* RuAl (P4/mmm): DFT-LDA unit cell volume 25.86 Å³, number of formula units Z 1